DFT results

GeSi2 in No. 164 by PBEsol on HSE06 bands + spin-orbit coupling → hole mobility at 300 K (along c) 982.8 cm²/(V s), hole mobility at 300 K (normal to the strained plane) 982.8 cm²/(V s)